{"formula": "ordered Sn0.5Ge0.5Se2", "sg": "No. 112", "case": "at 600 kelvin", "xc": "r²SCAN+rVV10", "phonon frequency below which 50% of the heat is carried for a grain size of 100 nm [cm-1]": 32, "phonon frequency below which 90% of the heat is carried for a grain size of 100 nm [cm-1]": 86}